Hg$_{2}$MgSTe$_{2}$ (P3m1), antimony replacing magnesium (SbMg), 1 in 4 | WC (remark: doubtful: it includes the strain energy of another functional's geometry) | substitution energy E$_{sub}$: 2.91 eV
scheelite-type thorium orthogermanate | DFT-r2SCAN | highest hole effective mass in any crystal direction: 4.68 mₑ | splitting between the top two valence bands at the VBM: 0.00 eV | minimum CB to CB+1 separation ΔE$_{min}$ around the CBM: 0.75 eV | smallest energy separation to the next band among states near the valence band maximum: 0.00 eV | abs(E$_{c}$↑ − E$_{c}$↓): 0.00 eV | energy separation between the VBM and the opposite-spin valence band edge: 0.00 eV
ZrGeTe$_{3}$Se (Pnma) | r2SCAN+rVV10 | highest hole effective mass in any crystal direction: 0.69 mₑ | splitting between the top two valence bands at the VBM: 0.26 eV | minimum CB to CB+1 separation ΔE$_{min}$ around the CBM: 0.00 eV | smallest energy separation to the next band among states near the valence band maximum: 0.19 eV | abs(E$_{c}$↑ − E$_{c}$↓): 0.00 eV | energy separation between the VBM and the opposite-spin valence band edge: 0.00 eV
LuCo$_2$P$_2$ (#139) | DFT-r2SCAN | cell volume per atom: 13.2 A^3/atom